Formula & Symmetry & Functional & Bulk modulus [GPa] \\
\hline
monoclinic C11H7N5 & Cc, No. 9 & r²SCAN+rVV10 & 14 \\